First-principles data

compound	space group	system	theory	remark	result	experiment
orthorhombic calcium magnesium silicide (CaMgSi)	Pnma	-	r²SCAN	-	D$_{calc}$ 2.24 g/cm3; E$_{hull}$ (compound itself excluded from the hull) -80 meV atom⁻¹; atomisation energy per atom 3.32 eV per atom	-
ZrPtAg	I4mm	-	GGA-PBEsol	-	D$_{calc}$ 12.37 g/cm3; ⟨d$_{NN}$⟩ 2.791 angstrom; lattice parameter a 3.493 angstrom; unit-cell edge length c 8.668 angstrom; ⟨d⟩ from the Zr site to its 14 NNs 3.044 angstrom	-
Ag16Be7PdGe8S32	C2	-	r²SCAN	-	D$_{calc}$ 4.55 g/cm3; E$_{hull}$ (compound itself excluded from the hull) 21 meV atom⁻¹; atomisation energy per atom 3.65 eV per atom	-
hexagonal CaInPTe	P6$_3$mc	-	r²SCAN+rVV10	-	D$_{calc}$ 4.59 g/cm3; E$_{hull}$ (compound itself excluded from the hull) 226 meV atom⁻¹; atomisation energy per atom 3.64 eV per atom	-
Ba	Im-3m	no spin	r²SCAN	-	D$_{calc}$ 3.51 g/cm3	Ba (bcc, Im-3m): density 3594 kg/m³
orthorhombic GeLi$_2$O$_5$Zn$_2$	Pnma	no spin	r²SCAN	-	D$_{calc}$ 4.41 g/cm3; atomisation energy per atom 4.29 eV per atom	-
monoclinic As$_2$CaSe$_4$	C2	-	r²SCAN	-	D$_{calc}$ 4.18 g/cm3; E$_{hull}$ (compound itself excluded from the hull) 28 meV atom⁻¹; atomisation energy per atom 3.30 eV per atom	-
monoclinic AlLiO$_8$Se$_2$	C2	-	r²SCAN	-	D$_{calc}$ 3.02 g/cm3; atomisation energy per atom 4.16 eV per atom	-
cubic Ca$_2$Ir$_3$O$_9$	Im$\bar{3}$	-	r²SCAN	-	D$_{calc}$ 6.76 g/cm3	-
orthorhombic dinickel silicide (Ni$_2$Si)	Pnma	-	r²SCAN	-	D$_{calc}$ 7.56 g/cm3; E$_{hull}$ (compound itself excluded from the hull) -44 meV atom⁻¹; atomisation energy per atom 5.19 eV per atom; total density of states (TDOS) at E$_F$ 0.47 per eV per atom	density 7.4 g/cm³ (orthorhombic, 298 K)
monoclinic Al$_2$Au$_2$TiZr	C2/m	-	r²SCAN	-	D$_{calc}$ 9.377 g/cm3; ⟨d$_{NN}$⟩ 2.691 angstrom; mean interatomic distance between titanium and its 14 nearest neighbouring atoms 2.944 angstrom; mean interatomic distance between zirconium and its 14 nearest neighbouring atoms 3.042 angstrom	-
monoclinic MgO$_6$SnZr$_2$	Pc	-	r²SCAN+rVV10	-	D$_{calc}$ 5.36 g/cm3; E$_{hull}$ (compound itself excluded from the hull) 72 meV atom⁻¹; atomisation energy per atom 6.54 eV per atom	-
monoclinic O$_{13}$P$_3$Ti$_3$	P2$_1$/m	-	r²SCAN+U	-	D$_{calc}$ 2.97 g/cm3	-
tetragonal Cd$_{31}$Hg$_5$Se$_8$Te$_{28}$	P$\bar{4}$m2	-	r²SCAN+rVV10	-	D$_{calc}$ 6.08 g/cm3; E$_{hull}$ (compound itself excluded from the hull) 45 meV atom⁻¹; atomisation energy per atom 2.37 eV per atom	-
monoclinic HfO$_6$V$_2$	C2/m	-	r²SCAN+U	-	D$_{calc}$ 5.10 g/cm3; E$_{hull}$ (compound itself excluded from the hull) 57 meV atom⁻¹	-
trigonal BiPbTe$_3$	P$\bar{3}$1m	-	r²SCAN+D3(BJ)	-	D$_{calc}$ 7.244 g/cm3; ⟨d$_{NN}$⟩ 2.938 angstrom; lattice parameter a 7.612 angstrom; unit-cell edge length c 7.300 angstrom; ⟨d⟩ from the Pb site to its 4 NNs 2.877 angstrom	-
amorphous hafnium titanium tantalum zirconium oxide (Hf$_{0.53}$Ti$_{0.19}$Ta$_{0.18}$Zr$_{0.1}$O$_{2.09}$)	-	-	r²SCAN+rVV10	a learned potential made the glass	material density 7.75 g/cm3	-
In5P3As2	C2	-	r²SCAN	-	D$_{calc}$ 5.065 g/cm3; ⟨d$_{NN}$⟩ 2.575 angstrom; lattice parameter a 13.38 angstrom; unit-cell edge length b 5.984 angstrom; unit-cell edge length c 9.459 angstrom; ∠(a, c) of the conventional cell 135.0 °	-
cubic Ag$_5$Eu	F$\bar{4}$3m	-	GGA-PBEsol	-	D$_{calc}$ 9.814 g/cm3; ⟨d$_{NN}$⟩ 2.894 angstrom; lattice parameter a 7.763 angstrom; ⟨d⟩ from the Eu site to its 16 NNs 3.255 angstrom	-
orthorhombic Ag$_5$Zn$_3$	Amm2	-	r²SCAN	-	D$_{calc}$ 9.487 g/cm3; ⟨d$_{NN}$⟩ 2.745 angstrom; lattice parameter a 2.882 angstrom; unit-cell edge length b 5.762 angstrom; unit-cell edge length c 15.51 angstrom; average distance from the Zn site to its first coordination shell 2.777 angstrom	-
RuSiO4	P1	-	r²SCAN	-	D$_{calc}$ 4.73 g/cm3; E$_{hull}$ (compound itself excluded from the hull) 52 meV atom⁻¹; atomisation energy per atom 5.78 eV per atom; total density of states (TDOS) at E$_F$ 0.15 per eV per atom	-
amorphous (Si$_{0.77}$Ge$_{0.23}$)O$_2$	-	-	r²SCAN+rVV10	a learned potential made the glass	material density 2.568 g/cm3; Young's modulus E 56.562 GPa; mean coordination of the cations 3.995; bond length (mean) 1.649 angstrom; formation energy per atom (E$_{form}$) -2.665 eV per atom	-
trigonal K$_3$RbS$_4$Tl$_4$	P3m1	-	r²SCAN	-	D$_{calc}$ 4.868 g/cm3; ⟨d$_{NN}$⟩ 2.928 angstrom; lattice parameter a 8.553 angstrom; unit-cell edge length c 6.183 angstrom; mean interatomic distance between rubidium and its 3 nearest neighbouring atoms 3.188 angstrom; mean interatomic distance between potassium and its 3 nearest neighbouring atoms 3.068 angstrom	-
amorphous Co75Mo13B12	-	-	r²SCAN	a learned potential made the glass	material density 8.857 g/cm3; mean coordination number ⟨r⟩ 12.37; bond length (mean) 2.493 angstrom; formation energy per atom (E$_{form}$) 0.127 eV per atom	-